Calculated properties

Crystal; Symmetry; Theory; Remark; Result
Cu3Sc5In2S10; P2/m; r2SCAN+rVV10; -; volume of the conventional unit cell (40 atoms) 783.6 Å³
Sr4GeBr4; P-43m; PBEsol; -; "volume of the unit cell 358.0 Å³; number of formula units Z 1"
Rb4EuSi2Te6; R3; PBE; -; "unit cell volume (hexagonal axes) 1580 Å³; number of formula units Z 3"
CrFe4Pd; F-43m; MACE-MPA-0 (machine-learned potential); -; "unit cell volume 302.4 Å³; number of formula units Z 4"
Sc2Pd2HgAu; Amm2; r2SCAN; -; "volume of the conventional unit cell 215.7 Å³; number of atoms in the cell 12; volume per atom 17.98 Å³"
BaCaSnSb2; C2; PBEsol; -; "volume of the unit cell 318.9 Å³; number of atoms in the cell 10; volume per atom 31.89 Å³"
SrTcO3; I4/mcm; r2SCAN; -; "unit-cell volume 247.4 Å³; number of formula units Z 4"
Fe3Ir2PdNi6; Pmm2; HSE12s; doubtful: the cell isn't fully relaxed; "volume of the unit cell 157.4 Å³; number of atoms in the cell 12; volume per atom 13.12 Å³"